First-principles data

We ran r2SCAN meta-GGA on the (010) surface of V4W4Mo3 (C2/m) (ending in V4W4Mo3 over V4W4Mo3) and found that its surface energy per unit area is 3.19 J/m^2.

We ran TM on the (110) surface of SrCaPtAu (F4̄3m) (7.6 Å thin film) (remark: doubtful: it includes the strain energy of another functional's geometry) and found that its surface energy per unit area is 0.80 J/m^2.

When the (001) surface of ScPSe₂S₂ (P1̄) (outermost layer S, subsurface Se) is calculated with r²SCAN+rVV10, the surface energy per unit area is 0.12 J/m^2.

We ran r2SCAN meta-GGA on the (01-15) surface of NaAg3In4S8 (R-3m) (remark: perhaps lowered by a distortion) and found that its surface energy per unit area is 0.48 J/m^2.

We ran r2SCAN meta-GGA on the (112̄0) surface of 1:2 ordered perovskite Ba₃CaNb₂O₉ and found that its surface energy per unit area is 1.07 J/m^2.

We ran r²SCAN+rVV10 on the (001) surface of Sc₃Ag₄Zn₂ (Cccm) and found that its surface energy per unit area is 1.41 J/m^2.

We ran r2SCAN meta-GGA on the (100) surface of MnNb₃₁N₃₂ (Pm3̄m) (non-spin-polarized) and found that its surface energy per unit area is 1.08 J/m^2.

We ran r2SCAN meta-GGA on the (102) surface of MgZnSe4 (P21/c) and found that its surface energy per unit area is 0.42 J/m^2.

We ran r²SCAN+rVV10 on the (201) surface of orthorhombic GeSe and found that its surface energy per unit area is 0.34 J/m^2.

When the (10-10) surface of Nd2Zn6Ge3 (P-62m) is calculated with r2SCAN meta-GGA, the surface energy per unit area is 1.15 J/m^2.

We ran r²SCAN+U on the (101̄0) surface of Cu₂GaCrO₄ (P3̄m1) (outermost layer CuO₂, subsurface GaCr) and found that its surface energy per unit area is 1.07 J/m^2.

We ran HSE06 hybrid DFT on the (112̄0) surface of Y₃ScC₂Se₂ (P3m1) (7.3 Å thin film) and found that its surface energy per unit area is 1.27 J/m^2.